First-principles data

We ran r2SCAN+rVV10 on a-Ge₄₄Si₂₆Se₃₀ (remark: a learned potential made the glass) and found that its density ρ is 4.32 g/cm³.
When AgSO₃F [C2/m, #12] is calculated with r2SCAN+rVV10 (remark: elastically unstable), the density ρ is 4.21 g/cm³.
We ran r2SCAN meta-GGA on LaSbS₃ [Pnma, #62] and found that its density ρ is 4.73 g/cm³, its ΔE vs. competing phases is 29 meV/atom and its cohesive energy per atom is 4.44 eV/atom.
When a-As₅₀P₈Se₄₂ is calculated with r2SCAN+rVV10 (remark: a learned potential made the glass), the density ρ is 4.400 g/cm³, the E is 19.0 GPa, the average CN is 2.59, the avg. bond length is 2.427 Å and the energy of formation is 0.0261 eV/atom.
When TaRu [Pnma] is calculated with r2SCAN meta-GGA, the density ρ is 14.68 g/cm³, the average nearest-neighbor distance is 2.566 Å, the lattice parameter a is 5.357 Å, the cell parameter along the b axis is 4.433 Å, the c-axis lattice parameter is 5.375 Å and the average nearest-neighbor distance at the 12-coordinate Ru site is 2.833 Å. In experiments on TaRu (L1_0, P4/mmm), the density is 14.83 g/cm³.
When amorphous 49.3La₂O₃-22.4SiO₂-19.4HfO₂-9BaO (mol%) is calculated with r2SCAN+rVV10 (remark: a learned potential made the glass), the density ρ is 6.207 g/cm³, the E is 85.505 GPa, the mean cationic coordination number ⟨CN⟩ is 6.369, the avg. bond length is 2.383 Å and the energy of formation is -3.631 eV/atom.
When B2 MnNi [Pm-3m, #221] is calculated with r2SCAN meta-GGA, the density ρ is 7.57 g/cm³, the ΔE vs. competing phases is -65 meV/atom, the cohesive energy per atom is 4.22 eV/atom and the N(EF) is 0.49 per eV per atom.
We ran r2SCAN meta-GGA on Sb₂O₃ [Pccn, #56] and found that its density ρ is 5.66 g/cm³, its ΔE vs. competing phases is -55 meV/atom and its cohesive energy per atom is 4.13 eV/atom. Experimentally, Sb2O3 (Pccn) has a density of 5.67 g/cm³ (orthorhombic (valentinite), 298 K). Experimentally, Sb2O3 (phase not stated) has a cohesive energy of 4.0547 eV per atom (0 K).
When amorphous 50.8La₂O₃-33.3HfO₂-15.8Al₂O₃ (mol%) is calculated with r2SCAN+rVV10 (remark: a learned potential made the glass), the density ρ is 6.441 g/cm³, the E is 92.049 GPa, the mean cationic coordination number ⟨CN⟩ is 6.154, the avg. bond length is 2.319 Å and the energy of formation is -3.658 eV/atom.
We ran r2SCAN meta-GGA on Ag₃BO₃ [R-3c, #167] and found that its density ρ is 6.66 g/cm³, its ΔE vs. competing phases is -2 meV/atom and its cohesive energy per atom is 4.36 eV/atom.
We ran r2SCAN meta-GGA on MgPtBi [F-43m, #216] and found that its density ρ is 10.53 g/cm³, its cohesive energy per atom is 3.83 eV/atom and its N(EF) is 0.37 per eV per atom.
We ran r2SCAN meta-GGA on CaV₄CoInSi [Pmma, #51] and found that its density ρ is 5.38 g/cm³, its ΔE vs. competing phases is 60 meV/atom, its cohesive energy per atom is 4.45 eV/atom and its N(EF) is 0.77 per eV per atom.
When Sc2AlGaN4 [Pm] (1 + 1 superlattice) is calculated with DFT (PBEsol), the density ρ is 4.075 g/cm³, the average nearest-neighbor distance is 1.952 Å, the lattice parameter a is 4.993 Å, the cell parameter along the b axis is 3.338 Å, the c-axis lattice parameter is 5.932 Å and the lattice parameter β (conventional cell) is 90.03 °.
We ran r2SCAN+rVV10 on amorphous Ti88Sr12 oxide (remark: a learned potential made the glass) and found that its density ρ is 4.05 g/cm³.
When amorphous Hf88Al12 oxynitride with 41% N is calculated with r2SCAN+rVV10 (remark: a learned potential made the glass), the density ρ is 9.40 g/cm³.
We ran r2SCAN meta-GGA on Hf4NbSn3 [P-31m] and found that its density ρ is 11.32 g/cm³, its ΔE vs. competing phases is -14 meV/atom, its cohesive energy per atom is 5.63 eV/atom and its N(EF) is 0.57 per eV per atom.
When BaDyO₆I [P312, #149] is calculated with DFT (PBEsol), the density ρ is 5.792 g/cm³, the average nearest-neighbor distance is 2.033 Å, the lattice parameter a is 5.629 Å, the c-axis lattice parameter is 5.461 Å and the average nearest-neighbor distance at the 6-coordinate Dy site is 2.246 Å.
We ran r2SCAN+rVV10 on amorphous 56.6SiO₂-25.8Al₂O₃-17.6ZrO₂ (mol%) (remark: a learned potential made the glass) and found that its density ρ is 3.03 g/cm³.
When a-Ge₄₈In₁₃Se₂₇Te₁₂ is calculated with r2SCAN+rVV10 (remark: a learned potential made the glass), the density ρ is 5.33 g/cm³.
When Ge3P4 [P-43m] is calculated with r2SCAN meta-GGA, the density ρ is 3.98 g/cm³, the ΔE vs. competing phases is 45 meV/atom and the cohesive energy per atom is 3.57 eV/atom.
When Mg₃SbN [R-3m, #166] is calculated with r2SCAN meta-GGA, the density ρ is 4.07 g/cm³, the ΔE vs. competing phases is 35 meV/atom and the cohesive energy per atom is 3.21 eV/atom.
We ran r2SCAN+rVV10 on a-Si₀.₉Sr₀.₁O₁.₇₃₄N₀.₁₁₁ (remark: a learned potential made the glass) and found that its density ρ is 2.617 g/cm³, its E is 78.1 GPa, its mean cationic coordination number ⟨CN⟩ is 4.25, its avg. bond length is 1.779 Å and its energy of formation is -2.88 eV/atom.
When La₂NiIr₃P₄ [P-4m2, #115] is calculated with r2SCAN meta-GGA, the density ρ is 10.2 g/cm³.
When FeIr₅ [Cmmm, #65] is calculated with r2SCAN meta-GGA, the density ρ is 20.20 g/cm³, the ΔE vs. competing phases is 27 meV/atom, the cohesive energy per atom is 6.74 eV/atom and the N(EF) is 0.88 per eV per atom.